zinc-blende SbSn by vdW-DF-cx → unit cell volume 314.3 Å³, number of formula units Z 4